DFT results

Task: estimate the r2SCAN result for Ir2PdZn8 [Cmmm].
Answer: product of resistivity and electron mean free path along the least favourable axis 18.4 ×10⁻¹⁶ Ω m²

Q: What does HSE06 give for amorphous silicon scandium oxynitride (Si0.73Sc0.27O1.333N0.354) (remark: a learned potential made the glass)?
A: The calculated E_gap (incl. tail states) is 4.483 eV.

Q: What does r2SCAN give for ZrTaMo6 [Amm2]?
A: The bulk modulus B0 is 233 GPa.

Task: estimate the r²SCAN+rVV10 result for NaSnP [P63mc] (at 300 K).
Answer: median vg of heat-carrying phonons along the κ_max direction 1.6 km/s and median phonon lifetime (heat-carrying modes, κ_max direction) 12 ps

Q: What does r2SCAN give for Sr3NbFe2Se9 [P-3m1]?
A: The density of states N(E) averaged over approximately EF ± 0.4 eV is 0.567 states/eV per atom, the degree of spin polarisation around EF is -28.53 % and the maximum site-projected spin moment is 3.372 μ_B.

Task: estimate the r2SCAN result for an O interstitial in HfO4Zr [No. 7] (an ordered alloy) (remark: the host may rearrange around O_i(+2)).
Answer: trap level Et − Ev (2+/0) 0.13 eV

Task: estimate the r2SCAN result for monoclinic Nb2Ta [No. 12].
Answer: min. optical phonon freq. at Γ (imag. as negative) 146.1 cm^-1

Task: estimate the r²SCAN with HSE06 band edges result for a Sc interstitial in monoclinic S3Sc2 [No. 12] (in the growth that favours it most).
Answer: E_form (EF at midgap) -1.97 eV

Task: estimate the r²SCAN+SOC result for n-type carriers in monoclinic AuScSe3Sr [No. 11] (remark: The undoped crystal's own electrons and holes change the coefficient by 10 μV/K or more up to 10¹⁹ per cm³ at 300 K, up to 10²⁰ at 600 K and up to 10²⁰ at 900 K, and the second set's often at heavier doping and lower temperature too. Those values hang on the gap, and on giving electrons and holes the same relaxation time. r2SCAN usually makes a gap too narrow. HSE06 gives these bands a gap of 0.50 eV).
Answer: Seebeck coefficient at 300 K and a carrier concentration of 1e+18 cm⁻³ -28 μV K⁻¹, Seebeck coefficient at 300 K and a carrier concentration of 1e+19 cm⁻³ -132 μV K⁻¹ and Seebeck coefficient at 300 K and a carrier concentration of 1e+20 cm⁻³ -84 μV K⁻¹

Q: What does r²SCAN+U give for RbCu2SnF8 [P-1]?
A: The Cu local moment is 0.41 μ_B.

Q: What does r²SCAN shifted to the HSE06 gap give for LiRaGaF6 [P312]?
A: The direct absorption edge (α = 1 μm⁻¹) is 8.55 eV, the calculated E_onset − Eg is 0.35 eV, the direct absorption edge (α = 10 μm⁻¹) is 9.14 eV, the α_dir(589 nm) is 0.00 per μm and the photovoltaic efficiency limit of a 0.5 μm film from direct optical transitions is 0.0 %.

Q: What does HSE06 give for a random alloy of GaSe0.104S0.896 [P63/mmc]?
A: The calculated energy gap including spin-orbit interaction is 2.29 eV, the calculated minimum direct band gap is 2.67 eV and the calculated bandgap bowing coefficient b is -0.05 eV.

Task: estimate the r2SCAN result for orthorhombic LiO8SbTa2 [No. 65].
Answer: magnitude of e²qQ/h at the Ta site 2027 MHz, highest-frequency Ta NQR line 398 MHz, electric field gradient (EFG) Vzz at antimony nuclei 12.6 ×10²¹ V/m², asymmetry parameter of the electric field gradient at Sb 0.06, magnitude of e²qQ/h at the Sb site 165 MHz and highest-frequency Sb NQR line 49.5 MHz

Task: estimate the r²SCAN shifted to the HSE06 gap result for rhombohedral B36CCa3Si9 [No. 160].
Answer: long-wavelength refractive index 2.90, ion-clamped dielectric constant 8.43, real part of the complex refractive index at 589 nm 3.10, long-wavelength birefringence 0.057, birefringence Δn at 589 nm 0.081 and direct absorption edge (α = 1 μm⁻¹) 3.02 eV

Q: What does BEEF-vdW give for tetragonal MnNbVZr [No. 123] (1 + 1 superlattice)?
A: The density of states N(E) averaged over approximately EF ± 0.4 eV is 1.054 states/eV per atom.

Task: estimate the HSE06 result for tetragonal GeK2Se4Zn [No. 125].
Answer: mass density 4.096 g/cm^3, mean nearest-neighbor separation 2.625 angstrom, unit-cell parameter a 8.094 angstrom, unit-cell parameter c 6.585 angstrom and ⟨d⟩ from the K site to its 10 NNs 3.433 angstrom

Q: What does r2SCAN give for CaB6 [Pm-3m]?
A: The average Bader charge of Ca is 1.58 e and the average Bader charge of B is -0.26 e.

Q: What does PET-OMAD-S (machine-learned potential) give for orthorhombic Cu3La6Ni [No. 38] (-0.5% uniaxial strain along [010])?
A: The min. optical phonon freq. at Γ (imag. as negative) is -43.15 cm^-1.

Q: What does r2SCAN give for monoclinic Ir2Ni3Rh2 [No. 12]?
A: The cell volume per atom is 12.6 Å³/atom.

Task: estimate the r2SCAN result for tetragonal Ag3Ba2Ga4In [No. 115].
Answer: magnitude of e²qQ/h at the In site 98.3 MHz and highest-frequency In NQR line 16.4 MHz

Q: What does HSE06+SOC give for tetragonal FeNb2PdSn2 [No. 122]?
A: The intrinsic conductivity per unit relaxation time (σ/τ) at T = 600 K is 0.0042 ×10¹⁸ per Ω m s and the intrinsic conductivity per unit relaxation time (σ/τ) at T = 900 K is 0.10 ×10¹⁸ per Ω m s.

Q: What does r2SCAN give for a (100)-oriented tetragonal Os2PuSi2 surface [No. 139] (4.1 Å film) (remark: doubtful)?
A: The work function is 4.43 eV.

Q: What does r²SCAN+U give for orthorhombic CoO4SnZn [No. 74]?
A: The max. phonon frequency is 653 cm^-1, the highest zone-center longitudinal optical phonon frequency is 653 cm^-1, the phonon band center is 344 cm^-1, the θD (from mean phonon frequency) is 660 K, the largest frequency gap in the phonon band structure is 0 cm^-1 and the zero-point energy is 64.0 meV/atom.

Q: What does r2SCAN give for triclinic KO9PtS2 [No. 2]?
A: The magnetic polarization J is 0.025 T and the spin polarisation at the Fermi level is 84 %.